DD-RSH-CAM gives interstitial H in CdZnSe2 (P3m1) a transition level above valence band (+1/-1) of 1.92 eV and a transition level below conduction band (+1/-1) of 0.39 eV.

r2SCAN+rVV10 with HSE06 band edges gives C<sub>P</sub> in orthorhombic Ba<sub>2</sub>In<sub>5</sub>P<sub>5</sub> (Pnma) (4c lattice site at (0.3, 0.25, 0.12) in reduced coordinates) a transition level above valence band (0/-1) of 0.03 eV and a transition level below conduction band (0/-1) of 0.83 eV.

r2SCAN+rVV10 with HSE06 band edges gives v<sub>Hg</sub> in rhombohedral Na<sub>4</sub>HgP<sub>2</sub> (R-3m) a transition level above valence band (+1/0) of 0.72 eV, a transition level below conduction band (+1/0) of 0.87 eV, a transition level above valence band (-1/-2) of 1.55 eV and a transition level below conduction band (-1/-2) of 0.03 eV.

HSE06 gives Te on I's site in rhombohedral BiI3 (R-3) a transition level above valence band (+3/+1) of 0.73 eV, a transition level below conduction band (+3/+1) of 2.35 eV, a transition level above valence band (+1/0) of 0.97 eV, a transition level below conduction band (+1/0) of 2.11 eV, a transition level above valence band (0/-1) of 1.07 eV and a transition level below conduction band (0/-1) of 2.01 eV.

r2SCAN predicts that Pt on Si's site next to Se on Si's site in diamond cubic Si (Fd-3m) has a transition level above valence band (+2/+1) of 0.12 eV and a transition level above valence band (+1/0) of 0.50 eV.

PBE0 predicts that a nearest-neighbor B<sub>N</sub>–Mg<sub>B</sub> pair in hexagonal boron nitride (remark: B_N–Mg_B(+3) may not be converged) has a transition level above valence band (+3/+2) of 1.75 eV.

r2SCAN with HSE06 band edges predicts that Si on Al's site in luzonite Ga3AlAs4 (P-43m) has a transition level above valence band (+1/0) of 1.65 eV and a transition level below conduction band (+1/0) of 0.01 eV.

HSE06 gives Mg<sub>In</sub> in orthorhombic InAsS<sub>3</sub> (Cmc2<sub>1</sub>) a transition level above valence band (0/-1) of 0.01 eV and a transition level below conduction band (0/-1) of 1.49 eV.

r2SCAN with HSE06 band edges gives H<sub>i</sub> in monoclinic K<sub>2</sub>Ca<sub>6</sub>Si<sub>4</sub>O<sub>15</sub> (P2/c) a transition level above valence band (+1/-1) of 4.25 eV and a transition level below conduction band (+1/-1) of 2.41 eV.

HSE06 gives O vacancy in Bi2MgO4 (C2/m) (site 4i at 0.38 0 0.55) (remark: further charges may be stable) a transition level above valence band (+2/0) of 2.55 eV and a transition level below conduction band (+2/0) of 0.68 eV.

HSE06 predicts that Sn<sub>Bi</sub> in orthorhombic BiSbSe<sub>3</sub> (remark: further charges may be stable) has a transition level above valence band (+1/-1) of 0.48 eV and a transition level below conduction band (+1/-1) of 0.86 eV.

HSE06 predicts that Ag vacancy in Ag2CuPS4 (I-4) (site 2c at 0 0.5 0.25) has a transition level above valence band (0/-1) of 0.13 eV and a transition level below conduction band (0/-1) of 2.21 eV.

HSE06 predicts that v<sub>O</sub> in aragonite-type barium carbonate (Wyckoff 8d, x = 0.08, y = 0.04, z = 0.82) has a transition level above valence band (+2/+1) of 1.64 eV, a transition level below conduction band (+2/+1) of 4.64 eV, a transition level above valence band (+1/0) of 2.58 eV, a transition level below conduction band (+1/0) of 3.69 eV, a transition level above valence band (0/-1) of 6.06 eV and a transition level below conduction band (0/-1) of 0.21 eV.

r2SCAN with HSE06 band edges predicts that Mg<sub>Sr</sub> in monoclinic SrMgP<sub>3</sub>O<sub>2</sub>N<sub>5</sub> (P2<sub>1</sub>/c) has a transition level above valence band (0/-1) of 5.03 eV and a transition level below conduction band (0/-1) of 0.59 eV.

r2SCAN gives a nearest-neighbor Ca<sub>Hf</sub>–Ta<sub>Hf</sub> pair in monoclinic hafnium oxide (P2<sub>1</sub>/c) (remark: the host may rearrange around Ca_Hf–Ta_Hf(+1)) a transition level above valence band (+1/-1) of 0.16 eV.

PBE0 gives N on O's site next to S on O's site in alpha-quartz SiO2 (P3221) (remark: the host may rearrange around N_O–S_O(+2)) a transition level above valence band (+2/+1) of 1.56 eV.

HSE06 predicts that Mg<sub>Na</sub> in cubic Na<sub>8</sub>GeAs<sub>4</sub> (Fd-3m) (16c lattice site at (0, 0, 0) in reduced coordinates) has a transition level above valence band (+1/0) of 0.68 eV and a transition level below conduction band (+1/0) of 0.02 eV.

r2SCAN with HSE06 band edges gives Si<sub>i</sub> in zircon (ZrSiO<sub>4</sub>) a transition level above valence band (+4/+2) of 4.10 eV, a transition level below conduction band (+4/+2) of 2.34 eV, a transition level above valence band (+2/0) of 4.66 eV, a transition level below conduction band (+2/0) of 1.78 eV, a transition level above valence band (0/-2) of 5.24 eV and a transition level below conduction band (0/-2) of 1.20 eV.

DD-RSH-CAM predicts that Si on B's site in CaB4S7 (Pmn21) (site 4b at 0.12 0.67 0.37) has a transition level above valence band (+1/-1) of 2.91 eV and a transition level below conduction band (+1/-1) of 1.27 eV.

HSE06 predicts that v<sub>O</sub> in rhombohedral perovskite lanthanum gallate has a transition level above valence band (+2/+1) of 3.44 eV, a transition level below conduction band (+2/+1) of 2.03 eV, a transition level above valence band (+1/0) of 3.45 eV, a transition level below conduction band (+1/0) of 2.02 eV, a transition level above valence band (0/-2) of 5.03 eV and a transition level below conduction band (0/-2) of 0.44 eV.

DD-RSH-CAM gives v<sub>Mg</sub> in monoclinic barium magnesium disilicate a transition level above valence band (-1/-2) of 3.58 eV and a transition level below conduction band (-1/-2) of 4.88 eV.

DD-RSH-CAM gives H<sub>i</sub> in rhombohedral LiAsF<sub>6</sub> (lithium hexafluoroarsenate) (R-3) a transition level above valence band (+1/0) of 9.52 eV, a transition level below conduction band (+1/0) of 4.03 eV, a transition level above valence band (0/-1) of 9.62 eV and a transition level below conduction band (0/-1) of 3.93 eV.

HSE06 predicts that Ca<sub>Ti</sub> in trigonal CaTiTeO<sub>6</sub> (P312) (remark: further charges may be stable) has a transition level above valence band (-1/-2) of 1.75 eV and a transition level below conduction band (-1/-2) of 2.54 eV.

HSE06 predicts that v<sub>Al</sub> in non-crystalline Al<sub>40</sub>O<sub>60</sub> (mean of the individual site values) (remark: this method failed its lab check; a learned potential made the glass) has a transition level above valence band (-1/-2) of 2.18 eV, a transition level below conduction band (-1/-2) of 3.29 eV, a transition level above valence band (-2/-3) of 2.31 eV, a transition level below conduction band (-2/-3) of 3.15 eV, a transition level above valence band (-1/-3) of 2.24 eV and a transition level below conduction band (-1/-3) of 3.22 eV.

DD-RSH-CAM predicts that interstitial S in Sr3Te2S (I4/mmm) (remark: further charges may be stable) has a transition level above valence band (0/-2) of 2.44 eV and a transition level below conduction band (0/-2) of 0.59 eV.

HSE06 gives O<sub>N</sub> in orthorhombic LiSi<sub>2</sub>N<sub>3</sub> (Cmc2<sub>1</sub>) (Wyckoff position 4a (0, 0.23, 0.57)) a transition level above valence band (+1/-1) of 4.80 eV, a transition level below conduction band (+1/-1) of 1.71 eV, a transition level above valence band (-1/-2) of 5.73 eV, a transition level below conduction band (-1/-2) of 0.78 eV, a transition level above valence band (-2/-3) of 5.90 eV and a transition level below conduction band (-2/-3) of 0.60 eV.

r2SCAN+rVV10 with HSE06 band edges gives H<sub>i</sub> in FeOCl-type titanium nitride iodide a transition level above valence band (+1/0) of 0.54 eV and a transition level below conduction band (+1/0) of 0.01 eV.

DD-RSH-CAM gives Y<sub>Ba</sub> in tetragonal BaLa<sub>2</sub>ZnS<sub>5</sub> (I4/mcm) a transition level above valence band (+1/0) of 2.61 eV and a transition level below conduction band (+1/0) of 0.02 eV.

HSE06 gives Te<sub>Sb</sub> in half-Heusler ScPdSb (remark: further charges may be stable) a transition level above valence band (+1/0) of 0.44 eV and a transition level below conduction band (+1/0) of 0.03 eV.

r2SCAN+rVV10 with HSE06 band edges predicts that interstitial H in Zn2TeSe (P3m1) has a transition level above valence band (+1/-1) of 0.74 eV and a transition level below conduction band (+1/-1) of 0.76 eV.

HSE06 gives Mo<sub>V</sub> in orthorhombic RbCu<sub>2</sub>VS<sub>4</sub> (Ama2) (remark: further charges may be stable) a transition level above valence band (+1/0) of 1.10 eV and a transition level below conduction band (+1/0) of 1.04 eV.

DD-RSH-CAM gives Sr<sub>Ag</sub> in monoclinic CsAgHfTe<sub>3</sub> (P2<sub>1</sub>/m) a transition level above valence band (+1/0) of 0.92 eV and a transition level below conduction band (+1/0) of 0.05 eV.